First-principles data

Calculations on MnZnF4 in No. 15 with PET-OMat-S (machine-learned potential) yield a ΔE (vs. P-1 phase) of 48.55 meV/atom.